Simulation summary

We ran DFT-r2SCAN on Mn₃PdPt₁₂ in P4/mmm and found that its volume is 15.0 Å³ per atom.

When Y₅GaS₄ in I4/m is calculated with DFT-r2SCAN, the volume is 22.1 Å³ per atom.